Simulation summary

Ti<sub>2</sub>TaBi (#123) was studied in PET-OMat-S (machine-learned potential) (remark: without LO-TO splitting), where its maximum zone-center phonon frequency (no LO-TO splitting) equals 227 cm^-1.